KCu4S3 in P4/mmm by r²SCAN => net moment 0.00 μB/formula unit
Tb2PtGe2 in C2/m by GGA-PBE (remark: 4f moments left out) => net moment 0.00 μB/formula unit
MnFeCo6 in Pmmm by GGA-PBEsol (remark: doubtful; another spin order may be lower) => net moment 7.80 μB/formula unit
CuUBr6 in C2 by r2SCAN+U+rVV10 => net moment 0.00 μB/formula unit
Co2Cu3Al3 in P-6m2 by GGA-PBE => net moment 0.15 μB/formula unit
NdP5 in P21/m by r²SCAN (remark: other calculations of this phase find no net moment) => net moment 3.04 μB/formula unit
K2NaCrCl6 in Fm-3m by r2SCAN+U+rVV10 => net moment 0.00 μB/formula unit
Cu2AuGe in P21/m by r²SCAN => net moment 0.00 μB/formula unit
LuTcN3 in Pnma by r²SCAN => net moment 0.00 μB/formula unit
NiGa2O4 in P4122 by r2SCANh => net moment 0.00 μB/formula unit
Mg2ScO2(BO3) in Pm by r²SCAN => net moment 0.00 μB/formula unit
Ca4SnO5 in C2/m by r²SCAN => net moment 0.00 μB/formula unit
α-ZnP2 in P43212 by r²SCAN => net moment 0.00 μB/formula unit
Nd8Ti8O19Se9 in C2/m by r²SCAN (remark: 4f moments left out) => net moment 0.00 μB/formula unit
Mg2Ga2TeSeBr4 in R3m by r2SCAN+rVV10 => net moment 0.00 μB/formula unit
Fe3Al2Si4 in Cmcm by HSE => net moment 0.00 μB/formula unit